First-principles data

Na2LiScCl6 in R3, neutral Sc vacancy, 40-atom cell / DFT-r2SCAN / calculated width of the largest electronic gap close to E_F: 2.518 eV / calculated E_LUMO − E_HOMO: 1.416 eV